Within DFT-r2SCAN, ordered Mg<sub>0.5</sub>Cd<sub>0.25</sub>Zn<sub>0.25</sub>Se (space group I-42m) is found to have an electron effective mass m* of 0.17 m0.

Within DFT-PBEsol, orthorhombic BeSiN2 (space group Pna21) (+1.5% biaxial strain in the (001) plane) is found to have an electron effective mass m* of 0.48 m0.

Cu<sub>2</sub>CdTiS<sub>2</sub>Se<sub>2</sub> (space group Fmm2) was studied in DFT (LDA), where its electron effective mass m* equals 0.80 m0.

Within DFT-r2SCAN, BiCu<sub>3</sub>Se<sub>3</sub> (space group R-3) is found to have an electron effective mass m* of 0.30 m0.

Within r²SCAN+rVV10, ordered Na<sub>0.75</sub>Li<sub>0.25</sub>I (space group Cmmm) is found to have an electron effective mass m* of 0.30 m0.

Within r²SCAN+rVV10, CsNdMgTe<sub>3</sub> (space group Cmcm) is found to have an electron effective mass m* of 0.56 m0.

Within r²SCAN+rVV10, C<sub>14</sub>H<sub>15</sub>ClN<sub>2</sub>O (space group P-1) is found to have an electron effective mass m* of 14.00 m0.

Within MGGAC, BaAsH (space group P2<sub>1</sub>/m) is found to have an electron effective mass m* of 0.47 m0.